r2SCAN gives Fe$_{3}$PdAs$_{4}$ in Pm, monoclinic a resistivity times mean free path along worst axis of 42.1 ×10⁻¹⁶ Ω m² and a spin polarisation of current of 68 %.